| crystal | functional | shortest interatomic distance across the interface [angstrom] | interfacial dipole shift [eV] |
|---|---|---|---|
| P63/mmc Ti(0001) on Pnma CuSbS2(001) | r2SCAN+rVV10 | 2.28 | -0.10 |
| Al (110)/CsF (110) interface, coincidence cell 4 | r2SCAN+rVV10 | 1.78 | 3.61 |